{"compound": "AlMgCa", "space_group": "P4/nmm", "system": "pressure: 2 GPa", "method": "HSE06", "lowest zone-center optical phonon frequency (negative if imaginary) [cm^-1]": 123.3}
{"compound": "hexagonal diamond Si", "space_group": "P63/mmc", "method": "r2SCAN", "lowest zone-center optical phonon frequency (negative if imaginary) [cm^-1]": 110.0, "mean phonon thermal conductivity κph at a temperature of 300 K [W/(m K)]": 127.2, "κL perpendicular to c at 300 K [W/(m K)]": 132.5, "c-axis component of the lattice thermal conductivity tensor at 300 K [W/(m K)]": 116.8, "mean κ_lat of the monoisotopic crystal at T = 300 K [W/(m K)]": 135.1, "lab value": "Si (Fd-3m): thermal conductivity = 150 W/(m K) (bulk); Si (diamond cubic, Fd-3m): thermal conductivity = 150 W/(m K) (300 K); Si (diamond, Fd-3m): thermal conductivity = 1.57 W/(cm K), or 157 W/(m K)"}
{"compound": "delta-AuSn", "space_group": "P63/mmc", "system": "+2.4% biaxial strain in the (0001) plane, other dimensions held", "method": "PET-OMat-S (machine-learned potential)", "lowest zone-center optical phonon frequency (negative if imaginary) [cm^-1]": 33.66}
{"compound": "TlAsS₂", "space_group": "R3m", "method": "LC-ωPBE+SOC", "lowest zone-center optical phonon frequency (negative if imaginary) [cm^-1]": -178.0}